Simulation summary

formula; symmetry; functional; unit cell volume [Å³]; number of atoms in the cell; volume per atom [Å³]
ScMnNi4; F-43m, cubic; r²SCAN; 304.6; 24; 12.69